At the HSE06 hybrid DFT level, triclinic C8H8Ag2CoN6O11 (No. 2) shows a computed lowest direct bandgap of 3.48 eV.

At the HSE06 hybrid DFT level, monoclinic BaAg2SiSe3S (No. 8) shows a computed lowest direct bandgap of 2.02 eV and a computed electronic band gap Eg with SOC included of 1.40 eV.